Simulation summary

DFT-LDA predicts that Cu substituting for Ge (site 1 of 2) in Pt2Ge in P31m (1 in 9) (remark: doubtful: it includes the strain energy of another functional's geometry) has a substitution energy of 1.5 eV.